Task: estimate the DFT (PBEsol) result for FeNi in Pm-3m, no. 221.
Answer: total magnetic moment per formula unit 3.51 μB